Q: What does PW91 give for LiCaPb2 [F-43m]?
A: The unit cell volume (16 atoms) is 463.9 Å³.

Task: estimate the r2SCAN+rVV10 result for tetragonal NbMnO4 [No. 109].
Answer: unit cell volume (Z = 4) 264.7 Å³ and volume per atom 11.03 Å³

Task: estimate the DFT-r2SCAN result for cubic SnV6Si [No. 200].
Answer: unit cell volume (8 atoms) 111.3 Å³

Task: estimate the DFT-r2SCAN result for HfCoSi [Pnma].
Answer: unit cell volume (12 atoms) 171.6 Å³